First-principles data

We ran DFT (r2SCAN) on Sc2ZrZn (P4/mmm) and found that its energy above the hull (EAH) is 33 meV per atom, its cohesive energy is 4.00 eV/atom, its N(EF) is 0.92 per eV per atom, its γ_band is 8.64 mJ/(mol K²) and its density is 4.83 g/cm³.
We ran DFT (r2SCAN) on Mo4Al3 (I4/mmm) and found that its energy above the hull (EAH) is 75 meV per atom, its cohesive energy is 4.98 eV/atom, its N(EF) is 0.49 per eV per atom, its γ_band is 8.12 mJ/(mol K²) and its density is 7.21 g/cm³.
When Cu13Ga2 (P-1) is calculated with DFT (r2SCAN), the energy above the hull (EAH) is 13 meV per atom, the cohesive energy is 3.80 eV/atom, the N(EF) is 0.29 per eV per atom, the γ_band is 10.1 mJ/(mol K²) and the density is 9.03 g/cm³.
We ran DFT (r2SCAN) on Ti2AuB2 (Cmmm) and found that its energy above the hull (EAH) is 66 meV per atom, its cohesive energy is 5.83 eV/atom, its N(EF) is 0.34 per eV per atom, its γ_band is 4.05 mJ/(mol K²), its density is 8.88 g/cm³ and its heat of formation with spin-orbit effects included is -0.811 eV/atom.
When TiTaFe4 (P-3m1) is calculated with DFT (r2SCAN), the energy above the hull (EAH) is 11 meV per atom, the cohesive energy is 5.36 eV/atom, the N(EF) is 0.79 per eV per atom, the γ_band is 11.22 mJ/(mol K²), the density is 9.34 g/cm³ and the heat of formation with spin-orbit effects included is -0.142 eV/atom.
We ran DFT (r2SCAN) on Y2Sc2CBi2 (I4/mmm) and found that its energy above the hull (EAH) is 0.0 meV per atom, its cohesive energy is 4.99 eV/atom, its N(EF) is 0.52 per eV per atom, its γ_band is 8.54 mJ/(mol K²), its density is 7.02 g/cm³ and its heat of formation with spin-orbit effects included is -0.899 eV/atom.
We ran DFT (r2SCAN) on SrCaSi3 (Cmcm) and found that its energy above the hull (EAH) is 25 meV per atom, its cohesive energy is 4.05 eV/atom, its N(EF) is 0.38 per eV per atom, its γ_band is 4.45 mJ/(mol K²) and its density is 3.05 g/cm³.
When Fe3Zn (Pm-3m) is calculated with DFT (r2SCAN), the energy above the hull (EAH) is 25 meV per atom, the cohesive energy is 3.85 eV/atom, the N(EF) is 0.67 per eV per atom, the γ_band is 6.32 mJ/(mol K²) and the density is 8.00 g/cm³.
We ran DFT (r2SCAN) on Ba2Ga3Al4Si (P-4m2) and found that its energy above the hull (EAH) is 40 meV per atom, its cohesive energy is 3.54 eV/atom, its N(EF) is 0.23 per eV per atom, its γ_band is 5.4 mJ/(mol K²) and its density is 4.58 g/cm³.
We ran r²SCAN+U on CuMgRhO4 (Imma) and found that its energy above the hull (EAH) is 71 meV per atom, its N(EF) is 0.26 per eV per atom, its γ_band is 4.34 mJ/(mol K²) and its density is 5.50 g/cm³.
We ran DFT (r2SCAN) on Ba8Si (I4/mmm) and found that its energy above the hull (EAH) is 112 meV per atom, its cohesive energy is 2.37 eV/atom, its N(EF) is 1.00 per eV per atom, its γ_band is 21.33 mJ/(mol K²) and its density is 3.64 g/cm³.
When dimolybdenum carbide (Mo2C) (R-3m) is calculated with DFT (r2SCAN), the energy above the hull (EAH) is 69 meV per atom, the cohesive energy is 6.35 eV/atom, the N(EF) is 0.49 per eV per atom, the γ_band is 3.48 mJ/(mol K²) and the density is 9.13 g/cm³. As measured, Mo2C (phase not stated) has a density of 9.18 g/cm³ (pycnometry). As measured, Mo2C (β, hexagonal, P63/mmc) has a cohesive energy of 7.18 eV per atom (atomization energy from thermochemical data at 298 K). As measured, MoC0.5 (α-Mo2C, orthorhombic, Pbcn) has a Sommerfeld coefficient of 3.41 mJ/(mol K²) (carbon ordered, low-temperature heat capacity).
When Ni2Se3 (R-3c) is calculated with DFT (r2SCAN), the energy above the hull (EAH) is 53 meV per atom, the cohesive energy is 3.68 eV/atom, the N(EF) is 0.49 per eV per atom, the γ_band is 5.80 mJ/(mol K²) and the density is 6.78 g/cm³.
We ran DFT (r2SCAN) on Ca2Pt2Zn3Ga (Cm) and found that its energy above the hull (EAH) is 26 meV per atom, its cohesive energy is 3.55 eV/atom, its N(EF) is 0.44 per eV per atom, its γ_band is 8.32 mJ/(mol K²), its density is 7.98 g/cm³ and its heat of formation with spin-orbit effects included is -0.687 eV/atom.
We ran DFT (r2SCAN) on La6In2Sb (P-62m) and found that its energy above the hull (EAH) is 30 meV per atom, its cohesive energy is 4.10 eV/atom, its N(EF) is 0.82 per eV per atom, its γ_band is 17.37 mJ/(mol K²), its density is 6.27 g/cm³ and its heat of formation with spin-orbit effects included is -0.665 eV/atom.
When Ti5In2Si2 (Cmce) is calculated with DFT (r2SCAN), the energy above the hull (EAH) is 96 meV per atom, the cohesive energy is 4.66 eV/atom, the N(EF) is 0.75 per eV per atom, the γ_band is 15.93 mJ/(mol K²) and the density is 5.54 g/cm³.